Q: What does SevenNet-l3i5 (machine-learned potential) give for intermetallic YPtGa$_{3}$ (space group I$\bar{4}$m2, No. 119)?
A: The volume of the unit cell is 186.6 Å³ and the number of atoms in the cell is 10.

Q: What does GGA-PBEsol give for the titanium tantalum silicide TiTaSi$_{4}$ (space group Amm2, No. 38)?
A: The volume of the unit cell is 171.2 Å³ and the number of formula units Z is 2.

Q: What does MACE-MPA-0 (machine-learned potential) give for BaSrZrTiO$_{6}$ (space group Pmmm, No. 47)?
A: The volume of the unit cell is 138.6 Å³ and the number of formula units Z is 1.

Task: estimate the r2SCAN+rVV10 result for the lead bismuth thorium nitride PbBiTh$_{4}$N$_{4}$ (space group Cmmm, No. 65).
Answer: volume of the unit cell (20 atoms) 466.2 Å³

Q: What does r²SCAN give for phosphorus oxynitride (space group Cc, No. 9)?
A: The volume of the unit cell is 150.6 Å³ and the number of atoms in the cell is 12.

Q: What does r²SCAN give for the magnesium beryllium sulfide MgBeS$_{2}$ (space group I$\bar{4}$2d, No. 122)?
A: The volume of the unit cell is 290.4 Å³ and the number of formula units Z is 4.

Task: estimate the r²SCAN result for the manganese cobalt gallium arsenide Mn$_{4}$Co$_{8}$Ga$_{3}$As (space group R$\bar{3}$m, No. 166).
Answer: volume of the unit cell (hexagonal axes, Z = 3) 551.0 Å³

Q: What does PET-OMat-S (machine-learned potential) give for GaSbSTe$_{2}$ (space group Imm2, No. 44)?
A: The volume of the unit cell is 538.8 Å³, the number of atoms in the cell is 20 and the volume per atom is 26.94 Å³.

Task: estimate the DFT-LDA result for TiTa (space group Cmmm).
Answer: volume of the unit cell 66.01 Å³ and number of atoms in the cell 4

Task: estimate the MS-B86bl result for intermetallic HfZr$_{2}$Ti$_{3}$Sn$_{3}$ (space group Amm2, No. 38).
Answer: volume of the unit cell 371.7 Å³ and number of formula units Z 2

Task: estimate the r²SCAN result for the yttrium scandium indium nitride YSc$_{4}$InN$_{6}$ (space group Pm, No. 6).
Answer: volume of the unit cell 145.7 Å³, number of atoms in the cell 12 and volume per atom 12.14 Å³

Q: What does GGA-PBEsol give for Sc3Al2N5 (space group R-3m)?
A: The volume of the unit cell (hexagonal axes) is 301.3 Å³, the number of atoms in the cell is 30 and the volume per atom is 10.04 Å³.

Q: What does r2SCAN+D3(BJ) give for chalcopyrite magnesium silicon phosphide?
A: The volume of the unit cell is 327.5 Å³, the number of atoms in the cell is 16 and the volume per atom is 20.47 Å³.

Task: estimate the r²SCAN result for cubic cesium lead fluoride (space group Pm$\bar{3}$m, No. 221).
Answer: volume of the unit cell (Z = 1) 112.8 Å³

Q: What does Stillinger-Weber (force field) give for Cd$_{4}$Hg$_{2}$S$_{3}$Se$_{3}$ (space group P3m1, No. 156)?
A: The volume of the unit cell is 316.2 Å³ and the number of atoms in the cell is 12.

Q: What does r²SCAN give for intermetallic AlLa (space group Pm$\bar{3}$m, No. 221)?
A: The volume of the unit cell is 55.26 Å³ and the number of atoms in the cell is 2.

Q: What does Stillinger-Weber (force field) give for ZnCd$_{3}$SSe$_{2}$Te (space group Amm2, No. 38)?
A: The volume of the unit cell is 431.4 Å³ and the number of formula units Z is 2.

Q: What does GGA-PBEsol give for AlSiSb (space group P$\bar{3}$m1, No. 164)?
A: The volume of the unit cell is 157.1 Å³ and the number of atoms in the cell is 6.

Q: What does PBE+U give for the sodium lithium nickel oxide NaLiNi$_{2}$O$_{4}$ (space group Imma, No. 74)?
A: The volume of the unit cell is 299.8 Å³, the number of atoms in the cell is 32 and the volume per atom is 9.370 Å³.

Q: What does r²SCAN give for the sodium titanium nitride Na$_{3}$Ti$_{8}$N$_{12}$ (space group P$\bar{3}$m1, No. 164)?
A: The volume of the unit cell is 255.5 Å³ and the number of formula units Z is 1.

Q: What does r²SCAN give for Sc2MoN4 (space group P63/mmc)?
A: The volume of the unit cell (Z = 2) is 149.4 Å³.

Q: What does r2SCAN+rVV10 give for the rubidium samarium sulfide RbSmS$_{4}$ (space group P4/nbm, No. 125)?
A: The volume of the unit cell (12 atoms) is 295.8 Å³ and the volume per atom is 24.65 Å³.

Task: estimate the MACE-MPA-0 (machine-learned potential) result for the strontium zirconium titanium oxide Sr$_{2}$ZrTiO$_{6}$ (space group Amm2, No. 38).
Answer: volume of the unit cell 271.7 Å³ and number of atoms in the cell 20

Q: What does r2SCAN+rVV10 give for the strontium lead oxide SrPb$_{3}$O$_{4}$ (space group Pm, No. 6)?
A: The volume of the unit cell is 144.7 Å³, the number of atoms in the cell is 8 and the volume per atom is 18.09 Å³.